Calculated properties

[r²SCAN] KPt2Se3 (R-3m): volume of the unit cell (hexagonal axes) = 927.4 Å³, number of atoms in the cell = 36
[r²SCAN] Ge(TeO3)2 (P21/c): cell volume V = 276.1 Å³, number of atoms in the cell = 18
[MACE-MPA-0 (machine-learned potential)] D019 Ti3Sn (P63/mmc): conventional cell volume (Z = 2) = 143.4 Å³
[r2SCAN+rVV10] Sn2SI2 (C2/m): unit cell volume = 769.0 Å³, number of formula units Z = 4
[HSE] ZrIrCuZn (I-4m2): unit-cell volume = 123.2 Å³, number of formula units Z = 2
[r2SCAN+SOC] Ta3MoGa2C2 (P3m1): volume of the unit cell (8 atoms) = 111.6 Å³, volume per atom = 13.95 Å³
[r²SCAN] MoAl4C3 (P-3m1): cell volume V = 196.8 Å³, number of formula units Z = 2
[SCAN] ZrNbN2 (Pmma): cell volume = 91.23 Å³, number of atoms in the cell = 8
[GGA-PBEsol] HfZrTi2As2 (Cmcm): volume of the conventional unit cell = 408.3 Å³, number of formula units Z = 4
[r2SCAN+rVV10] Rb2AuAs (Cmcm): cell volume V (Z = 4) = 508.5 Å³
[SCAN] Ruddlesden–Popper Ba3Zr2O7: cell volume (24 atoms) = 385.0 Å³
[r2SCAN+D4] β-BiI (C2/m): volume of the conventional unit cell (16 atoms) = 663.2 Å³
[r²SCAN] Cs3RbBr4F4 (Amm2): cell volume = 718.9 Å³, number of formula units Z = 2
[spline MEAM (force field)] Ti (Fm-3m): cell volume V (4 atoms) = 71.30 Å³, volume per atom = 17.82 Å³
[HSEsol] SnGe5 (Imm2): unit cell volume (Z = 2) = 289.4 Å³, volume per atom = 24.11 Å³
[r²SCAN] cubic spinel CdIn2O4: unit cell volume (56 atoms) = 778.4 Å³
[GGA-PBEsol] NiAl (P-6m2): volume of the unit cell (Z = 1) = 24.38 Å³
[GGA-PBE] TbMg7 (R-3m): unit cell volume (hexagonal axes) = 1144 Å³, number of atoms in the cell = 48
[r²SCAN] Th4N4I3Br (I4mm): cell volume V (24 atoms) = 642.4 Å³
[r²SCAN] In4Al2B2Sb7As (Imm2): unit cell volume = 910.9 Å³, number of atoms in the cell = 32, volume per atom = 28.46 Å³
[r²SCAN] MnNi5 (C2/m): unit cell volume (12 atoms) = 132.1 Å³
[r²SCAN] MgS (Pm-3m): unit cell volume (Z = 3) = 126.8 Å³
[vdW-DF-cx] C12H36Cl12O6S6Tc3 (P-1): cell volume V = 1004 Å³, number of formula units Z = 1
[GGA-PBEsol] LaAu2ZnSi2 (P-3m1): cell volume V = 111.7 Å³, number of formula units Z = 1
[MACE-MPA-0 (machine-learned potential)] SiGe (P63/mmc): unit-cell volume (4 atoms) = 73.52 Å³
[GGA-PBEsol] AuInSn (P2/m): conventional cell volume (6 atoms) = 135.7 Å³
[GGA-PBEsol] Ta2SiGe3 (Cm): unit cell volume = 186.0 Å³, number of formula units Z = 2
[r2SCAN+rVV10+SOC] SrAuZnSi2 (F222): unit cell volume = 379.0 Å³, number of atoms in the cell = 20, volume per atom = 18.95 Å³
[r2SCAN+rVV10] FeC7I2 (P2): unit-cell volume = 372.2 Å³, number of formula units Z = 2, volume per atom = 18.61 Å³
[r²SCAN] Ca2Pd5Pt5 (Pmmm): cell volume V = 215.6 Å³, number of formula units Z = 1
[r2SCAN+rVV10] PtGeS2Se (C2/m): volume of the unit cell (Z = 4) = 452.0 Å³
[r2SCAN+SOC] Ti4Nb5 (P-3m1): cell volume = 157.4 Å³, number of formula units Z = 1, volume per atom = 17.49 Å³